## MgBr2 (CdI2 type (C6), P-3m1, 3 atoms per cell)
Experimental results
unit cell volume: 79.65 Å³, or 26.55 Å³ per atom